At the DFT (r2SCAN) level, calcite-type MgCO3 shows a phonon entropy Sph(50 K) of 1.5 J/(mol K), a phonon entropy Sph(100 K) of 10.0 J/(mol K), a phonon entropy Sph(200 K) of 38.0 J/(mol K), a phonon entropy Sph(298 K) of 64.0 J/(mol K), a phonon entropy Sph(600 K) of 126.0 J/(mol K) and a phonon entropy Sph(1000 K) of 181.5 J/(mol K). In the lab, MgCO3 (R-3c) shows a standard entropy of 65.1 J/(mol K) (magnesite, 298.15 K). At the DFT (r2SCAN) level, orthorhombic PtTa (Pmma, No. 51) shows an energy above hull (E_hull) of 22 meV per atom, a cohesive energy Ec of 7.49 eV per atom, a total DOS at the Fermi energy of 0.46 per eV per atom, a band-structure Sommerfeld coefficient γ_band of 2.18 mJ/(mol K²), a mass per unit volume of 19.24 g/cm^3 and a heat of formation with spin-orbit effects included of -0.668 eV per atom. According to DFT (r2SCAN), monoclinic Cu3V4Hf2C3 (C2/c, No. 15) has an energy above hull (E_hull) of 54 meV per atom, a cohesive energy Ec of 5.97 eV per atom, a total DOS at the Fermi energy of 0.68 per eV per atom, a band-structure Sommerfeld coefficient γ_band of 19.1 mJ/(mol K²), a mass per unit volume of 8.92 g/cm^3 and a heat of formation with spin-orbit effects included of -0.474 eV per atom. At the r2SCAN+rVV10 level, amorphous Hf70Ba30 oxide (remark: a learned potential made the glass) shows a vibrational entropy at 300 K of 2.85 k_B per atom and a ZPVE of 60.4 meV per atom.